First-principles data

According to r²SCAN-L, Au5AgGe2 (space group Amm2, #38) (remark: doubtful: it includes the strain energy of another functional's geometry) has an excess enthalpy over a mechanical mixture of P63/mmc Ag3Ge and P63/mmc Au3Ge of -15.13 meV/atom.